Compound & Symmetry & measured & Functional & Result \\
\hline
SnGeTe2 & Pm & - & r2SCAN+rVV10 & shear modulus 23.0 GPa; Young's modulus 56.7 GPa; Poisson ratio 0.23; density 6.15 g/cm³; hydrostatic bulk modulus 33.8 GPa; universal anisotropy index 2.9 \\
VN & P6_3/mmc & VN (B1 rock-salt, Fm-3m): density 6.102 g/cm³ (calculated from X-ray lattice constant); VN (rock-salt, Fm-3m): cohesive energy 6.25 eV per atom & r²SCAN & density 5.31 g/cm³; energy above competing phases 146 meV/atom; cohesive energy 5.94 eV/atom; states at Fermi level 0.39 per eV per atom \\